Calculated properties

[DFT-r2SCAN] 2H-elemental silicon: volume of the conventional unit cell (4 atoms) = 80.48 Å³
[DFT-PBE] orthorhombic CsNi2Cu2Se2 [Cmmm]: volume of the conventional unit cell = 281.7 Å³, number of formula units Z = 2
[r2SCAN+SOC] monoclinic CsAu2Cl2I [P21/m]: volume of the conventional unit cell (Z = 2) = 381.7 Å³, volume per atom = 31.81 Å³
[DFT-r2SCAN] orthorhombic Ba3Pd6Tl5 [Immm]: volume of the conventional unit cell (Z = 2) = 693.6 Å³, volume per atom = 24.77 Å³
[SevenNet-l3i5 (machine-learned potential)] tetragonal CoSn4 [I41/acd]: volume of the conventional unit cell = 909.1 Å³, number of formula units Z = 8
[r2SCAN+SOC] tetragonal BaCaSb [P4/nmm]: volume of the conventional unit cell = 223.4 Å³, number of atoms in the cell = 6, volume per atom = 37.24 Å³
[DFT-r2SCAN] La2BiSbO4Te2 [Amm2]: volume of the conventional unit cell = 416.3 Å³, number of formula units Z = 2
[DFT-PBEsol] monoclinic La2NiAgZn [P21/m]: volume of the conventional unit cell = 224.7 Å³, number of atoms in the cell = 10
[DFT-r2SCAN] hexagonal LaNiSb [P63/mmc]: volume of the conventional unit cell = 143.0 Å³, number of formula units Z = 2
[DFT-PBEsol] tetragonal HfNi6Pt4ZnAl8 [I4/mmm]: volume of the conventional unit cell = 520.8 Å³, number of atoms in the cell = 40, volume per atom = 13.02 Å³
[PET-OMat-S (machine-learned potential)] Pd7Sb [Fm-3m]: volume of the conventional unit cell = 508.6 Å³, number of atoms in the cell = 32
[SevenNet-0 (machine-learned potential)] tetragonal Sr2HfRuO6 [I4/m]: volume of the conventional unit cell = 264.6 Å³, number of atoms in the cell = 20
[SevenNet-0 (machine-learned potential)] NbAu [Pmma]: volume of the conventional unit cell (Z = 2) = 72.01 Å³
[SevenNet-0 (machine-learned potential)] rhombohedral CaGeF6 [R-3m]: volume of the conventional unit cell (hexagonal axes) = 293.4 Å³, number of atoms in the cell = 24
[PET-OMat-S (machine-learned potential)] CdHgZnSe3 [Pmm2]: volume of the conventional unit cell (12 atoms) = 335.2 Å³, volume per atom = 27.94 Å³
[DFT-PBEsol] tetragonal Pd20AgAu3 [I4/mmm]: volume of the conventional unit cell (48 atoms) = 716.6 Å³